We ran MACE-MPA-0 (machine-learned potential) on Co3S4 in Fd-3m and found that its volume of the unit cell (56 atoms) is 800.2 Å³. We ran GGA-PBEsol on SnGePb4 in Cm and found that its conventional cell volume is 440.7 Å³ and its number of atoms in the cell is 12. We ran GGA-PBEsol on Ag3In2GaS6 in C2/m, #12 (remark: doubtful: it relaxed to a cell whose proportions differ from the given one's by over 8%) and found that its cell volume is 535.8 Å³, its number of atoms in the cell is 24 and its volume per atom is 22.33 Å³. We ran SevenNet-0 (machine-learned potential) on Zr3GaN in Cmcm, #63 and found that its cell volume V is 346.9 Å³, its number of formula units Z is 4 and its volume per atom is 17.35 Å³. When CsAu in Pm-3m is calculated with r2SCAN+rVV10, the volume of the conventional unit cell is 73.88 Å³ and the number of formula units Z is 1. We ran r²SCAN on MnCu3 in Pm-3m, #221 and found that its cell volume (4 atoms) is 49.56 Å³ and its volume per atom is 12.39 Å³. We ran r2SCAN+U on Y3TiO6 in R-3, #148 and found that its unit-cell volume (hexagonal axes) is 829.8 Å³ and its number of formula units Z is 6. We ran r²SCAN on TaW3Si8 in C2/m, #12 and found that its unit-cell volume is 328.4 Å³ and its number of atoms in the cell is 24. When Au2In in P63/mmc, #194 is calculated with PET-OMat-S (machine-learned potential), the unit cell volume (Z = 2) is 118.7 Å³ and the volume per atom is 19.78 Å³. We ran GGA-PBEsol on chalcopyrite-type CuPN2 and found that its conventional cell volume is 151.4 Å³, its number of atoms in the cell is 16 and its volume per atom is 9.464 Å³. When γ-Nb4N3 is calculated with HSE, the volume of the unit cell (14 atoms) is 163.2 Å³. When antiperovskite Sr3SnO is calculated with OFR2, the volume of the unit cell (Z = 1) is 133.4 Å³. We ran GGA-PBEsol on Cs2TeBr4I2 in I4/mmm, #139 and found that its conventional cell volume is 692.9 Å³ and its number of formula units Z is 2. We ran r²SCAN on Fe2Rh5Ga in Pbam and found that its unit cell volume is 217.0 Å³ and its number of atoms in the cell is 16. When C15 ZrMo2 in Fd-3m is calculated with GGA-PBE, the cell volume (Z = 8) is 441.1 Å³ and the volume per atom is 18.38 Å³. We ran r2SCAN+rVV10 on HgTaS2 in R-3m, #166 and found that its unit cell volume (hexagonal axes) is 256.9 Å³, its number of atoms in the cell is 12 and its volume per atom is 21.41 Å³. When CsAuBr2 in C2/m, #12 is calculated with GGA-PBEsol, the unit cell volume (8 atoms) is 433.5 Å³ and the volume per atom is 54.18 Å³. When ZnPO3I in P21 is calculated with r2SCAN+rVV10, the unit-cell volume is 241.4 Å³, the number of atoms in the cell is 12 and the volume per atom is 20.12 Å³. When AgCu2PSe4 in I-42m is calculated with PET-MAD-S 1.6+D3(BJ) (machine-learned potential), the unit cell volume is 341.5 Å³ and the number of formula units Z is 2. We ran r²SCAN on Sr2CoRh3Si4 in P-4m2 and found that its unit cell volume (Z = 1) is 176.6 Å³ and its volume per atom is 17.66 Å³. When BaPdPtZn in R3m is calculated with r²SCAN, the conventional cell volume (hexagonal axes, 12 atoms) is 281.9 Å³. We ran LAK on β-SiC and found that its conventional cell volume (Z = 4) is 83.26 Å³. We ran GGA-PBE on Ag2S in Cmcm, #63 and found that its volume of the conventional unit cell (12 atoms) is 270.6 Å³. When TaNb3C2N2 in I4/mmm, #139 is calculated with GGA-PBEsol, the unit cell volume is 171.9 Å³ and the number of formula units Z is 2.